PET-OMAD-S (machine-learned potential) gives Cl2 I2 Tl2 Zn1 (P2<sub>1</sub>) a unit cell volume of 460.8 Å³, a number of formula units Z of 2 and a volume per atom of 32.92 Å³. r2SCAN meta-GGA gives C2 Li1 Si1 (I-4m2) a unit cell volume (Z = 8) of 488.6 Å³ and a volume per atom of 15.27 Å³. DFT (PBE) predicts that P1 Ta1 (P6<sub>3</sub>/mmc) has a unit cell volume (Z = 2) of 63.50 Å³. r2SCAN meta-GGA predicts that L12 ScRh<sub>3</sub> has a unit cell volume (4 atoms) of 59.12 Å³. r²SCAN+rVV10 predicts that Ca1 Cu1 N1 (P4<sub>2</sub>/mmc) has a unit cell volume (6 atoms) of 89.94 Å³ and a volume per atom of 14.99 Å³. r2SCAN meta-GGA gives H6 Mn1 Rb3 (Fm-3m) a unit cell volume of 656.5 Å³, a number of formula units Z of 4 and a volume per atom of 16.41 Å³. r2SCAN meta-GGA gives Sn2 Ti1 Zr1 (Pmn2<sub>1</sub>) a unit cell volume (8 atoms) of 172.9 Å³. HSE06 hybrid DFT predicts that Sc1 Te2 Tl1 (R3m) has a unit cell volume (hexagonal axes, 12 atoms) of 383.9 Å³.